[GGA-PBE] orthorhombic Ti₂N₂O [Cmc2₁]: cell volume = 333.4 Å³, number of formula units Z = 4
[GGA-PBEsol] rhombohedral CuAlSn₂O₆ [R3]: cell volume (hexagonal axes, Z = 3) = 327.4 Å³
[HSE] trigonal GeSe₂ [P-3m1] (remark: doubtful: it relaxed to a cell whose proportions differ from the given one's by over 8%): cell volume (3 atoms) = 76.67 Å³
[GGA-PBE] monoclinic MgSn₂Pb₂Se₃Te₂ [Cm]: cell volume (Z = 2) = 596.0 Å³
[PET-OMat-S (machine-learned potential)] In3Al3P5Sb [Cm]: cell volume (24 atoms) = 598.3 Å³, volume per atom = 24.93 Å³
[r²SCAN] cubic NiCr₂O₄: cell volume = 570.6 Å³, number of atoms in the cell = 56
[r²SCAN] D019 Mn₃Ge: cell volume = 112.9 Å³, number of formula units Z = 2, volume per atom = 14.11 Å³
[r²SCAN] ScGa3Al2 [P4/mmm]: cell volume (12 atoms) = 201.4 Å³, volume per atom = 16.78 Å³
[OFR2] NbCu2 [P6/mmm]: cell volume (Z = 1) = 40.01 Å³
[r²SCAN] cubic BaSrYSbO₆ [F-43m]: cell volume (40 atoms) = 586.8 Å³
[GGA-PBEsol] rhombohedral Sn₆GeSi₃ [R3m]: cell volume (hexagonal axes) = 862.1 Å³, number of formula units Z = 3, volume per atom = 28.74 Å³
[LDA] tetragonal CuAuInAlTe₄ [I-4]: cell volume (Z = 2) = 461.5 Å³
[SevenNet-0 (machine-learned potential)] monoclinic Rb₂AuCuSe₂ [C2/m]: cell volume = 418.3 Å³, number of formula units Z = 2
[r²SCAN] orthorhombic KNaRuO₄ [Pna2₁]: cell volume = 398.2 Å³, number of formula units Z = 4, volume per atom = 14.22 Å³
[PET-OMAD-S (machine-learned potential)] monoclinic K₄LiCuAsBi [Cm]: cell volume (Z = 2) = 500.8 Å³
[vdW-DF-C09] rock-salt SnS [Fm-3m]: cell volume (8 atoms) = 194.9 Å³